* Ba4N2HI (R-3m): MACE-MPA-0 (machine-learned potential) lowest ω$_{opt}$(Γ) (< 0 if imaginary) 27.51 1/cm